DFT results

r²SCAN+SOC run on Ti2GaC in R3m finished: density of states within about 0.2 eV of the Fermi energy = 0.294 states/eV per atom, mean Fermi velocity ⟨v_F⟩ = 4.807 10⁵ m/s
DFT-LDA run on Ti4CoHg3 in P4/mmm, on the lattice of Ti4CoZn3 finished: density of states within about 0.2 eV of the Fermi energy = 1.242 states/eV per atom